Calculated properties

* C10H9N3O4 (space group P-1): r2SCAN+rVV10 electron mass (at 5° from a) 3.4 m_e, electron mass (at 18° from the normal to the ac plane) 12 m_e
* LiFeSi2O6 (space group C2/c): r2SCAN+U electron mass (along c) 9.1 m_e
* monoclinic C9H8Br2O (space group P21/c): r2SCAN+rVV10 electron mass (along b) 3.1 m_e, electron mass (at 3° from c) 5.0 m_e, electron mass (at 3° from the normal to the bc plane) 45 m_e
* rhombohedral Li8OBr3Cl3 (space group R-3m): DFT (r2SCAN) electron mass (in the ab plane) 0.52 m_e, electron mass (along c) 0.60 m_e
* monoclinic KSeCN (space group P21/c): r2SCAN+rVV10 electron mass (at 10° from a) 0.78 m_e, electron mass (at 10° from the normal to the ab plane) 1.0 m_e, electron mass (along b) 1.0 m_e
* monoclinic In2SnSe3 (space group P21/m): r2SCAN+rVV10 electron mass (at 8° from [10−1]) 0.34 m_e, electron mass (along b) 0.44 m_e, electron mass (at 28° from [101]) 0.75 m_e
* rhombohedral NaAlNb(PO4)3 (space group R3c): DFT (r2SCAN) electron mass (in the ab plane) 5.5 m_e, electron mass (along c) 5.2 m_e
* tetragonal Cu3PS4 (space group I-42m): DFT (r2SCAN) electron mass (in the ab plane) 0.56 m_e, electron mass (along c) 1.4 m_e
* orthorhombic LaCoS3 (space group Pnma): DFT (r2SCAN) electron mass (along b) 0.84 m_e, electron mass (along c) 1.4 m_e, electron mass (along a) 2.0 m_e
* rhombohedral Cs2PbNb6Cl18 (space group R-3): r2SCAN+rVV10 electron mass (in the ab plane) 18 m_e, electron mass (along c) 26 m_e
* orthorhombic KCoZrS3 (space group Cmcm): DFT (r2SCAN) electron mass (along a) 0.39 m_e, electron mass (along b) 8.0 m_e, electron mass (along c) 17 m_e
* rhombohedral CuAsS2 (space group R-3): DFT (r2SCAN) electron mass (in the ab plane) 2.4 m_e, electron mass (along c) 1.1 m_e
* LiGaGeO4 (space group R-3): DFT (r2SCAN) electron mass (in the ab plane) 0.44 m_e, electron mass (along c) 0.43 m_e
* triclinic C14H18N2OS (space group P-1): r2SCAN+rVV10 electron mass (at 12° from [1−10]) 3.2 m_e, electron mass (at 15° from c) 7.2 m_e, electron mass (at 16° from [110]) 15 m_e
* tetragonal BaEuCu2S2F2 (space group P4mm): DFT (r2SCAN) electron mass (in the ab plane) 0.38 m_e, electron mass (along c) 3.2 m_e
* BaSr2MnS4 (space group Cmcm): r2SCAN+rVV10 electron mass (along a) 0.49 m_e, electron mass (along b) 0.78 m_e, electron mass (along c) 1.2 m_e